According to AMSET, without screening, in r2SCAN with spin-orbit coupling, MgHg3As16 in P-1 (temperature: 600, carriers: electrons, doping: 19) has an AMSET-calculated electron mobility μe at 600 K of 53 cm² V⁻¹ s⁻¹, a thermoelectric power from AMSET for 10¹⁹ electrons/cm³ at 600 K of -401 μV K⁻¹ and an AMSET power factor at 600 K and optimal electron doping of 31.6 μW/(cm K²).